Computed values

| Formula | Space group | Case | Method | Remark | Result |
|---|---|---|---|---|---|
| Ag2 Ge1 Hg1 S4 | Pc | nitrogen incorporated on the sulfur sublattice, at (0.61, 0.12, 0.99), Wyckoff 2a | r²SCAN with HSE06 band edges | further charges may be stable | transition level above valence band (+2/-1) 0.24 eV; transition level below conduction band (+2/-1) 1.29 eV |
| disodium calcium diphosphate | P-1 | holes | HSE06 with spin–orbit coupling | The holes are so heavy that they may hop rather than move in bands, which the calculation assumes | Seebeck coefficient at 600 K (doping 1e+18 per cm³) 861 μV/K; Seebeck coefficient at 600 K (doping 1e+19 per cm³) 663 μV/K; Seebeck coefficient at 600 K (doping 1e+20 per cm³) 464 μV/K; Seebeck coefficient at 600 K (doping 1e+21 per cm³) 264 μV/K |
| Fe6Co | R-3m | at 3 GPa | HSEsol | - | calculated band gap 0.00 eV |
| CH6F6N3As | R-3m | pressure: 3 GPa | HSE06+D3(BJ) | - | lowest optical phonon at the zone centre (negative if imaginary) 70.38 cm⁻¹ |